Calculated properties

With r2SCAN meta-GGA, we obtain for CoFeLu$_{2}$C$_{2}$ [Pmmm] a volume of the conventional unit cell of 87.18 Å³ and a number of formula units Z of 1.
With r2SCAN meta-GGA, we obtain for Zr$_{3}$Se [I$\bar{4}$] a volume of the conventional unit cell (32 atoms) of 664.8 Å³.
Calculations on OBr$_{2}$ [I4$_{1}$/amd] with rVV10 yield a volume of the conventional unit cell (24 atoms) of 548.0 Å³.
Calculations on Ca2AgInSe4 [I-42m] with r2SCAN meta-GGA yield a volume of the conventional unit cell of 506.9 Å³ and a number of atoms in the cell of 16.
Calculations on AgAu$_{3}$ [Cmmm] with r2SCAN meta-GGA yield a volume of the conventional unit cell (8 atoms) of 139.6 Å³ and a volume per atom of 17.46 Å³.
With r2SCAN+U, we obtain for SnCr$_{2}$O$_{4}$ [R$\bar{3}$m] a volume of the conventional unit cell (hexagonal axes, Z = 6) of 629.2 Å³.
Calculations on GaCu$_{2}$Sc [P4/mmm] with DFT (PBEsol) yield a volume of the conventional unit cell of 59.24 Å³, a number of atoms in the cell of 4 and a volume per atom of 14.81 Å³.
Calculations on matlockite-type BaFCl [P4/nmm] with PET-OMAD-S (machine-learned potential) yield a volume of the conventional unit cell (6 atoms) of 136.1 Å³ and a volume per atom of 22.69 Å³.
Calculations on LaRbS₂ [R-3m, no. 166] with HSEsol yield a volume of the conventional unit cell (hexagonal axes, 12 atoms) of 358.2 Å³.
With DFT (PBEsol), we obtain for AlGaZnO4 [Imma] a volume of the conventional unit cell (Z = 4) of 277.4 Å³.
With MACE-MPA-0 (machine-learned potential), we obtain for ZnMnCd$_{2}$S$_{4}$ [Cm] a volume of the conventional unit cell (Z = 2) of 377.7 Å³.
Calculations on columbite titania with GFN1-xTB (tight binding) yield a volume of the conventional unit cell (12 atoms) of 109.9 Å³.
Calculations on IrSn [Pm-3m] with PET-OMAD-S (machine-learned potential) yield a volume of the conventional unit cell (2 atoms) of 34.15 Å³.
With MACE-MPA-0 (machine-learned potential), we obtain for TlInSb2 [P4/mmm] a volume of the conventional unit cell of 120.7 Å³, a number of atoms in the cell of 4 and a volume per atom of 30.16 Å³.
Calculations on OsSbSe [P2$_{1}$/c] with DFT (PBEsol) yield a volume of the conventional unit cell of 238.0 Å³ and a number of atoms in the cell of 12.
With r2SCAN+rVV10, we obtain for HgNa [Pm$\bar{3}$m] a volume of the conventional unit cell of 48.00 Å³ and a number of atoms in the cell of 2.
With rVV10, we obtain for ThMn12-type titanium dodecaberyllide a volume of the conventional unit cell of 220.2 Å³ and a number of atoms in the cell of 26.
Calculations on ScSiBO$_{5}$ [P2$_{1}$/c] with r2SCAN meta-GGA yield a volume of the conventional unit cell (Z = 4) of 320.3 Å³ and a volume per atom of 10.01 Å³.
Calculations on KMgBi [P4/nmm] with DFT (PBEsol) yield a volume of the conventional unit cell of 198.0 Å³, a number of formula units Z of 2 and a volume per atom of 33.00 Å³.
Calculations on α-stannous oxide [P4/nmm] with HSE06+D3(BJ) yield a volume of the conventional unit cell of 66.17 Å³ and a number of atoms in the cell of 4.
Calculations on PdLiSb [Cmcm] with r2SCAN meta-GGA yield a volume of the conventional unit cell of 230.9 Å³, a number of atoms in the cell of 12 and a volume per atom of 19.24 Å³.
With HSE06 hybrid DFT, we obtain for Tl₂AgAsTe₂ [I-4m2, no. 119] a volume of the conventional unit cell (12 atoms) of 403.0 Å³ and a volume per atom of 33.58 Å³.
Calculations on half-Heusler NiZrGe [F$\bar{4}$3m] with DFT (PBEsol) yield a volume of the conventional unit cell (12 atoms) of 197.2 Å³.
With PBE+D3, we obtain for alpha-cristobalite SiO2 [P41212] a volume of the conventional unit cell of 167.0 Å³ and a number of atoms in the cell of 12.